Computed values

compound & space group & method & Debye temperature from elastic constants [K] \\
\hline
Al$_4$TiO$_8$ & C2/m & HSEsol & 833.0 \\
In$_3$AlGa$_2$As$_3$Sb$_3$ & P31m & r2SCAN & 259.5 \\